With GGA-PBEsol, we obtain for calcite-type AlBO3 [R-3c] a volume of the conventional unit cell (hexagonal axes, Z = 6) of 238.2 Å³. With r²SCAN, we obtain for NaAuHfO3 (sodium gold hafnium oxide) [P-1] a volume of the unit cell (Z = 4) of 353.3 Å³. With DFT-LDA, we obtain for intermetallic TiCo4Cu [F-43m] a cell volume V (Z = 4) of 264.8 Å³. Calculations on Ta2Os6B [Fm-3m] with r²SCAN yield a unit cell volume of 505.4 Å³, a number of atoms in the cell of 36 and a volume per atom of 14.04 Å³. Calculations on Hg2Zn2S3Se [Pmm2] with Stillinger-Weber (force field) yield a unit cell volume of 185.0 Å³ and a number of formula units Z of 1. Calculations on NaLaOsO6 (sodium lanthanum osmium oxide) [P312] with r²SCAN yield a conventional cell volume of 128.3 Å³, a number of formula units Z of 1 and a volume per atom of 14.26 Å³. With GGA-PBEsol, we obtain for Cd4S3Se [Pm] a unit cell volume (8 atoms) of 205.1 Å³. With r²SCAN, we obtain for Si3CO8 [C2] a unit cell volume of 336.9 Å³ and a number of formula units Z of 2. With MACE-MPA-0 (a learned potential that was trained on PBE), at its own relaxed structure and not DFT's, we obtain for half-Heusler SnNiTi [F-43m] a unit cell volume of 210.5 Å³, a number of atoms in the cell of 12 and a volume per atom of 17.54 Å³. With r2SCAN-L, we obtain for hexagonal ZrO [P-62m] a unit cell volume of 77.67 Å³ and a number of atoms in the cell of 6. With MS1, we obtain for intermetallic Pd2CoIn [P4/mmm] a cell volume V of 61.08 Å³, a number of atoms in the cell of 4 and a volume per atom of 15.27 Å³. With DFT-LDA, we obtain for K2S [Fm-3m] a cell volume V of 373.2 Å³, a number of formula units Z of 4 and a volume per atom of 31.10 Å³. Calculations on B2 RuZr [Pm-3m] with r2SCAN-L yield a unit cell volume of 34.98 Å³, a number of atoms in the cell of 2 and a volume per atom of 17.49 Å³. With PET-OMAD-S+D3(BJ) (machine-learned potential), we obtain for chalcopyrite GaCuSe2 a volume of the conventional unit cell of 332.4 Å³ and a number of formula units Z of 4. With GGA-PBEsol, we obtain for intermetallic Co7Ag [Fm-3m] a conventional cell volume of 358.9 Å³ and a number of formula units Z of 4. With HSEsol, we obtain for K2BaBr4 (potassium barium bromide) [I-42d] a unit cell volume (Z = 4) of 920.9 Å³. Calculations on WO3 (tungsten oxide) [Cmcm] with r²SCAN yield a cell volume of 224.7 Å³ and a number of atoms in the cell of 16. With r2SCAN+rVV10, we obtain for tetragonal perovskite ZrBaS3 a unit-cell volume of 496.0 Å³, a number of atoms in the cell of 20 and a volume per atom of 24.80 Å³. Calculations on intermetallic Y3Co3Sn [Cmcm] with MACE-MPA-0 (machine-learned potential) yield a unit cell volume of 563.8 Å³ and a number of atoms in the cell of 28. Calculations on intermetallic La5Sn3 [P6_3/mcm] with PET-MAD-S 1.6 (machine-learned potential) yield a unit cell volume of 550.7 Å³ and a number of formula units Z of 2. With r2SCAN+rVV10, we obtain for LuAg3Br6 (lutetium silver bromide) [P-31c] a unit cell volume of 553.8 Å³, a number of atoms in the cell of 20 and a volume per atom of 27.69 Å³. With GGA-PBEsol, we obtain for ZrWO4 (zirconium tungsten oxide) [P4/mmm] a unit cell volume (6 atoms) of 61.69 Å³. With GGA-PBEsol, we obtain for Z-phase TaCrN [P4/nmm] a conventional cell volume of 65.16 Å³ and a number of atoms in the cell of 6. With r²SCAN, we obtain for corundum-type In2O3 [R-3c] a cell volume V (hexagonal axes) of 382.5 Å³, a number of atoms in the cell of 30 and a volume per atom of 12.75 Å³.